DFT results

[PBEsol on HSE06 bands + SOC] Zr2N2O (I4/mmm): hole mobility within the (001) plane at room temperature = 107.7 cm² V⁻¹ s⁻¹, out-of-plane (c-axis) hole mobility at room temperature = 0.784 cm² V⁻¹ s⁻¹, mean mobility of holes parallel to the strained plane at room temperature = 107.7 cm² V⁻¹ s⁻¹, component of the hole mobility tensor normal to the strained plane at room temperature = 0.784 cm² V⁻¹ s⁻¹